Calculated properties

In4NAs3 (space group Amm2, #38) by GGA-PBEsol => cell volume V (16 atoms) 392.4 Å³, volume per atom 24.53 Å³